First-principles data

Calculations on Ge₃In₂Te₆ (R3̄m, no. 166) with DFT (LDA) yield a density of states within about 0.4 eV of the Fermi level of 0.308 states/eV per atom.

With PBEsol+SOC, we obtain for a Ru(In) center in blue gold (AuIn₂) (dopant: Ru, 25%) a density of states within about 0.4 eV of the Fermi level of 0.719 states/eV per atom.

Calculations on Fe2Pt2Pd5 (C2/m) (no spin) with OFR2 yield a density of states within about 0.4 eV of the Fermi level of 1.815 states/eV per atom.

Calculations on NaHg (Cmcm) (at 2 GPa) with optB88-vdW yield a density of states within about 0.4 eV of the Fermi level of 0.379 states/eV per atom.

Calculations on Ti₆ZnGa (P4/mmm, no. 123) with DFT-r2SCAN yield a density of states within about 0.4 eV of the Fermi level of 1.071 states/eV per atom.

With DFT-PBEsol, we obtain for TaNbZn₄Tl₂ (P4/mmm, no. 123) ((110)-plane biaxial strain: +1%) a density of states within about 0.4 eV of the Fermi level of 0.316 states/eV per atom, an energy relative to the unstrained cell of 2.111 meV/atom and a mean in-plane stress, positive in tension of 2.339 GPa.

Calculations on a Pb(Ag) center (site 1 of 3) in Sr₂Ag₄SnGe₃ (C222, no. 21) (1-in-12 replacement) with HSEsol yield a density of states within about 0.4 eV of the Fermi level of 0.300 states/eV per atom.

With HISS, we obtain for a neutral Co vacancy in CoAl3 (Cmcm) (24-atom cell) a density of states within about 0.4 eV of the Fermi level of 0.221 states/eV per atom.

With MS2, we obtain for MnGeN₂ (R3̄m, no. 166) (remark: not the ground state) a density of states within about 0.4 eV of the Fermi level of 0.218 states/eV per atom and a largest spin moment on one atom of 2.642 μB. Measurements on MnGeN2 (phase not stated) find an ordered moment of 4.8 μB (for Mn, 4.2 K).

Calculations on an As(Al) center in B2 CoAl (Pm3̄m, no. 221) (1-in-16 replacement) with DFT-PBEsol yield a density of states within about 0.4 eV of the Fermi level of 0.573 states/eV per atom, a spin polarisation near the Fermi level of 9.10 % and a largest spin moment on one atom of 0.133 μB.

With AM05, we obtain for Pd3NiSi4 (Pm) a density of states within about 0.4 eV of the Fermi level of 0.297 states/eV per atom.

Calculations on a Ni(In) center in Nb₃In (Pm3̄n, no. 223) (1-in-8 replacement) with HISS yield a density of states within about 0.4 eV of the Fermi level of 0.892 states/eV per atom.

With DFT-HSE06, we obtain for a Cd(Ag) center (next to 8 Ag and 4 Cu) in Ag₅Cu₄ (P31m, no. 157) (dopant: Cd, 20%) a density of states within about 0.4 eV of the Fermi level of 0.235 states/eV per atom.

With DFT-r2SCAN, we obtain for Zr substituting for Hf in HfTaAl4 (F-43m) (1 in 4) a density of states within about 0.4 eV of the Fermi level of 0.437 states/eV per atom.

Calculations on Hf2MnPt9 (P4/mmm) (spins ferromagnetic) with DFT-HSE06 yield a density of states within about 0.4 eV of the Fermi level of 0.361 states/eV per atom, a spin polarisation near the Fermi level of -2.11 % and a largest spin moment on one atom of 4.422 μB.

With DFT-PBEsol, we obtain for a Hg(Cu) center in quadruple perovskite LuFe₄Cu₃O₁₂ (1-in-6 replacement) (remark: doubtful: the cells may be in different spin or electronic states, so their differences needn't come from the stated change) a density of states within about 0.4 eV of the Fermi level of 0.620 states/eV per atom, a spin polarisation near the Fermi level of -25.68 %, a net spin moment of the cell of 17.61 μB and a largest spin moment on one atom of 1.929 μB.

Calculations on an Al(Pt) center (site 1 of 2) in RuRh₇Pt₄ (P3̄m1, no. 164) (dopant: Al, 6.25%) with rMS-RPBEl yield a density of states within about 0.4 eV of the Fermi level of 1.297 states/eV per atom.

Calculations on a V(Ta)× center (site 5 of 7) in ordered Ta₀.₈₁₂₅Nb₀.₁₈₇₅ (Amm2, no. 38) (calculated in a cell of 32 atoms) with r2SCAN+SOC (remark: doubtful) yield a density of states within about 0.4 eV of the Fermi level of 1.178 states/eV per atom.

With DFT-PBEsol, we obtain for Y2Pt (Pnma) (-1% biaxial strain in the (100) plane) a density of states within about 0.4 eV of the Fermi level of 0.927 states/eV per atom, an energy relative to the unstrained cell of 2.010 meV/atom and a mean in-plane stress, positive in tension of -1.193 GPa.

Calculations on a V(Ti)× center in TiIrSi (P31m, no. 157) (calculated in a cell of 27 atoms) with HISS (remark: doubtful: the average over energy may be far from the value at the Fermi level itself, and can even change the other way) yield a density of states within about 0.4 eV of the Fermi level of 0.322 states/eV per atom.

With v2-sregTM, we obtain for a V(Y)× center in YSc₂S₃ (P3̄m1, no. 164) (calculated in a cell of 24 atoms) a density of states within about 0.4 eV of the Fermi level of 0.448 states/eV per atom.

Calculations on Ba₈InN₄ (R3̄m, no. 166) with SCAN (remark: doubtful: the average over energy may be far from the value at the Fermi level itself, and can even change the other way) yield a density of states within about 0.4 eV of the Fermi level of 0.508 states/eV per atom.

With rVV10, we obtain for Hf₅S₃Se₅Te₂ (P3m1, no. 156) ((0001)-plane biaxial strain: +1.5%) a density of states within about 0.4 eV of the Fermi level of 0.244 states/eV per atom, an energy relative to the unstrained cell of 3.789 meV/atom and a mean in-plane stress, positive in tension of 1.651 GPa.

Calculations on SrMg₂Au (Cmcm, no. 63) with BEEF-vdW yield a density of states within about 0.4 eV of the Fermi level of 0.541 states/eV per atom.